GaAg2BO4 in I-4, silicon at the gallium position by r2SCAN with HSE06 band edges -> transition level below conduction band (+1/0) 0.04 eV
Pt5Co3 in P4/mmm by DFT (PBEsol) -> electron phonon coupling lambda (carriers by spin, minority) 0.51, transport electron phonon coupling (carriers by spin, minority) 0.57
CuC2N3 in Cmcm, N vacancy, site 4c at 0 0.28 0.25 by r2SCAN+rVV10 with HSE06 band edges -> zero phonon line (hole capture at charge 0) 1.78 eV, relaxation energy (hole capture at charge 0) 0.33 eV, mean phonon energy (hole capture at charge 0) 150 meV, classical barrier to nonradiative capture (hole capture at charge 0) 1.57 eV, emission peak if radiative (hole capture at charge 0) 1.45 eV, emission width at 300 K (hole capture at charge 0) 0.53 eV
TiBe3MgB3P3O18 in P-6c2 by HSE06 hybrid DFT -> volume 10.8 Å³/atom
SrAu2AlSn in Imm2 by HSE06 hybrid DFT (remark: without LO-TO splitting) -> highest zone-center phonon 321 cm-1
Sn2GeSTe2 in P3m1 by DFT-LDA (remark: doubtful: it includes the strain energy of another functional's geometry) -> formation energy -0.24 eV/atom
C12H11ClN4O in P-1 by r2SCAN+rVV10 -> quadrupole coupling size (Cl) 69.1 MHz, highest NQR line (Cl) 35.1 MHz
Ni4Ca3As4 in Pmmm by r2SCAN meta-GGA -> electrons per atom (filled shells, Ni 3d) 9.0, band centre from the Fermi level (filled shells, Ni 3d) -1.80 eV, electrons per atom (filled shells, As 4s) 1.7, band centre from the Fermi level (filled shells, As 4s) -11.61 eV, electrons per atom (filled shells, As 4p) 4.2, band centre from the Fermi level (filled shells, As 4p) -3.69 eV
β-Zr2N2S by r2SCAN shifted to the HSE06 gap -> calculated onset above band gap 1.89 eV, onset of direct absorption at 10 per μm 3.61 eV, direct absorption at 589 nm 0.00 per μm, efficiency of an ideal solar cell 0.5 μm thick by direct absorption 1.0 %
PuTmK2O6 in Fm-3m by r2SCAN meta-GGA -> distance to the next valence band of its spin 0.00 eV
NaK2H2F in Cmcm by MS0 -> formation energy -1.10 eV/atom
InPt4Ba in F-43m by r2SCAN meta-GGA -> nearest neighbours (Pt–Pt) 2.74 Å, nearest neighbours (Ba–Pt) 3.23 Å, nearest neighbours (Pt–In) 3.23 Å